Calculated properties

Ti2TaAl3 (P2/m) by HSE12s+SOC => volume of the conventional unit cell 96.81 Å³, number of atoms in the cell 6
PbZnSSe (P6_3mc) by vdW-DF-C09 => volume of the conventional unit cell 226.0 Å³, number of atoms in the cell 8